Computed values

Compound  Symmetry  Functional  Result
Ag2In2Mg  P-3m1  DFT-r2SCAN  ρλ along the worst axis 19.9 ×10⁻¹⁶ Ω m²
AlAsBa2Sb  P2_1/m  r2SCAN+rVV10  ρλ along the worst axis 223 ×10⁻¹⁶ Ω m²
Sc4PdZn2Al  R-3m  DFT-r2SCAN  ρλ along the worst axis 17.0 ×10⁻¹⁶ Ω m²
AlTi3  I4/mmm  DFT-r2SCAN  ρλ along the worst axis 38.4 ×10⁻¹⁶ Ω m²
CoHf4NiP2  Pm  DFT-r2SCAN  ρλ along the worst axis 31.7 ×10⁻¹⁶ Ω m²
Cu2La3Si4Zn2  Immm  DFT-r2SCAN  ρλ along the worst axis 43.1 ×10⁻¹⁶ Ω m²
Ca2FePt3Si4  P-4m2  DFT-r2SCAN  ρλ along the worst axis 70.4 ×10⁻¹⁶ Ω m²
Ba4Bi8Pd  Pmm2  r2SCAN+rVV10  ρλ along the worst axis 129 ×10⁻¹⁶ Ω m²
YCu3Zn2  P6/mmm  DFT-r2SCAN  ρλ along the worst axis 12.4 ×10⁻¹⁶ Ω m²
InN3Zr4  P6_3/mmc  DFT-r2SCAN  ρλ along the worst axis 32.7 ×10⁻¹⁶ Ω m²
Co2FePt3  Cmmm  DFT-r2SCAN  ρλ along the worst axis 14.5 ×10⁻¹⁶ Ω m²; spin polarisation of the current 77 %
CrMo4W4  Fmmm  DFT-r2SCAN  ρλ along the worst axis 8.87 ×10⁻¹⁶ Ω m²
HfPtZr  Pnma  DFT-r2SCAN  ρλ along the worst axis 45.0 ×10⁻¹⁶ Ω m²
Ni3Si5Zn  C2/c  DFT-r2SCAN  ρλ along the worst axis 17.8 ×10⁻¹⁶ Ω m²
Ca2ScMn6Si6  I4/mmm  DFT-r2SCAN  ρλ along the worst axis 64.8 ×10⁻¹⁶ Ω m²
Ni2PtP  Cmcm  DFT-r2SCAN  ρλ along the worst axis 19.0 ×10⁻¹⁶ Ω m²
AlCa2Cu3Zn4  P-4m2  DFT-r2SCAN  ρλ along the worst axis 17.1 ×10⁻¹⁶ Ω m²
Mg4PdAg2  R-3m  DFT-r2SCAN  ρλ along the worst axis 14.4 ×10⁻¹⁶ Ω m²
Fe3Se8  R-3  DFT-r2SCAN  ρλ along the worst axis 44.5 ×10⁻¹⁶ Ω m²; spin polarisation of the current 28 %
Ga3PdPt2Sc3  P-62m  DFT-r2SCAN  ρλ along the worst axis 22.8 ×10⁻¹⁶ Ω m²
Ca4In3Pd  P4/mmm  DFT-r2SCAN  ρλ along the worst axis 13.5 ×10⁻¹⁶ Ω m²
AgAu2Ca2In3Y  Amm2  DFT-r2SCAN  ρλ along the worst axis 26.8 ×10⁻¹⁶ Ω m²
SrTaGe3  P63/mmc  DFT-r2SCAN  ρλ along the worst axis 34.6 ×10⁻¹⁶ Ω m²
HfTi3  Pmmn  DFT-r2SCAN  ρλ along the worst axis 15.6 ×10⁻¹⁶ Ω m²
Cr2FeV3  P4/mmm  DFT-r2SCAN  ρλ along the worst axis 15.2 ×10⁻¹⁶ Ω m²; spin polarisation of the current -33 %
C3SbTi4  P6_3/mmc  DFT-r2SCAN  ρλ along the worst axis 36.6 ×10⁻¹⁶ Ω m²
Ca3Pd8In  R3m  DFT-r2SCAN  ρλ along the worst axis 26.4 ×10⁻¹⁶ Ω m²
HoNi2Si2  I4/mmm  DFT-r2SCAN  ρλ along the worst axis 11.7 ×10⁻¹⁶ Ω m²
Ir3NiRu2  P2_1/m  DFT-r2SCAN  ρλ along the worst axis 10.5 ×10⁻¹⁶ Ω m²
Fe5MnPt6  Cmmm  DFT-r2SCAN  ρλ along the worst axis 15.4 ×10⁻¹⁶ Ω m²
PtRh2Zn4  I4/mmm  DFT-r2SCAN  ρλ along the worst axis 26.2 ×10⁻¹⁶ Ω m²
CaCoGe2  Cmcm  DFT-r2SCAN  ρλ along the worst axis 22.8 ×10⁻¹⁶ Ω m²